NiIn2O4 spinel by HSEsol (remark: another spin order may be lower) -> total spin moment 2.04 μB/formula unit